Computed values

Formula & Space group & Case & Functional & Remark & Surface energy σ [J/m2] \\
\hline
kyanite (Al$_{2}$SiO$_{5}$) & - & (001) facet & r2SCAN & - & 1.2 \\
(110) Ba$_{6}$Mg$_{23}$ surface & Fm$\bar{3}$m & - & PBEsol & - & 0.7 \\
(010) Ta$_{3}$TiC$_{3}$Si surface & Cm & 7.6 Å film & HSE03 & doubtful: it includes the strain energy of another functional's geometry & 3.4 \\
(110) Cs$_{5}$HBr$_{4}$ surface & I4/mmm & 10.7 Å film & PET-OMat-S (machine-learned potential) & - & 0.1 \\
(150) beta-BaCu$_{4}$S$_{3}$ surface & - & terminated by half a plane of Cu over BaS$_{3}$ & r2SCAN & - & 0.4 \\
(01$\bar{1}$3) Ti$_{2}$Al$_{2}$C$_{3}$O surface & P$\bar{3}$m1 & - & r2SCAN & - & 1.6 \\
(111) Na$_{4}$B$_{2}$O$_{5}$ surface & C2/c & - & r2SCAN & - & 0.2 \\
(001) ScAu$_{4}$ surface & I4/m & 8.1 Å film & PET-OMat-S (machine-learned potential) & - & 1.2 \\
Na$_{2}$Hf$_{3}$O$_{6}$(O$_{2}$) & P2$_{1}$/m & (100) facet & r2SCAN & - & 0.2 \\
(10$\bar{1}$0) Hf$_{2}$ON$_{2}$ surface & P$\bar{3}$c1 & - & r2SCAN & - & 2.0 \\
(111) C$_{8}$H$_{10}$BaN$_{2}$O$_{7}$ surface & C2/c & terminated by 2 H (out of CH$_{4}$O$_{2}$) over O, half a plane of H, CH$_{2}$O$_{2}$ (out of CH$_{4}$O$_{2}$) and H & r²SCAN+rVV10 & - & 0.3 \\
(102) Cu$_{3}$GaTe$_{4}$ surface & I$\bar{4}$2m & - & r²SCAN+rVV10 & - & 0.6 \\
(010) W$_{2}$MoVO$_{8}$ surface & Cmm2 & 10.2 Å film & r2SCAN & - & 1.4 \\
(132) Co$_{3}$Si$_{5}$ surface & I4/m & - & r2SCAN & - & 1.8 \\
(211) TaRuB surface & Pmma & - & r2SCAN & - & 3.1 \\
(10$\bar{1}$1) Chevrel phase LiMo$_{6}$Se$_{8}$ surface & - & - & r2SCAN & - & 0.3 \\
(10$\bar{1}$0) SrPd$_{2}$In surface & P6$_{3}$/mmc & 7.9 Å film & PET-OMAD-S (machine-learned potential) & - & 1.1 \\
(20$\bar{2}$1) ErPdSn surface & P$\bar{6}$2m & - & r2SCAN & - & 1.2 \\
MgHfRhIr & F-43m & (100) surface, ending in half a plane of RhIr over MgHf & r2SCAN & - & 2.5 \\
(001) Rb$_{2}$WO$_{4}$ surface & C2/m & - & r²SCAN+rVV10 & - & 0.3 \\
(110) WRh surface & P4/mmm & 9.7 Å film & r²SCAN+rVV10 & doubtful: it includes the strain energy of another functional's geometry & 3.7 \\
(001) Ba$_{2}$AuSe surface & Pmmn & 9.4 Å film & PET-OMat-S (machine-learned potential) & - & 0.4 \\
(100) Sr$_{2}$Ir$_{3}$O$_{8}$ surface & C2/m & - & r2SCAN & - & 0.9 \\
(11$\bar{2}$) BiInO$_{4}$ surface & P2$_{1}$/c & - & r2SCAN & - & 1.1 \\